Calculated properties

RbPbCl<sub>3</sub> in Pnma, No. 62 / r2SCAN+rVV10 / volume 29.4 Å³/atom